- InTaS$_2$ [P6$_3$/mmc]: DFT-r2SCAN absorptive part ε$_2$ of the interband dielectric function averaged from 800 to 2500 nm 21
- Pt$_3$Cu$_3$In$_2$ [Pmmm]: DFT-r2SCAN absorptive part ε$_2$ of the interband dielectric function averaged from 800 to 2500 nm 45